DFT results

With PBEsol+SOC, we obtain for cubic Mn5Sc [F-43m] (remark: not the ground state) a net spin moment of 1.49 Bohr magnetons per atom.

Calculations on monoclinic Co2O11Se2V2 [P21/m] with r2SCAN+U yield a net spin moment of 0.00 Bohr magnetons per atom.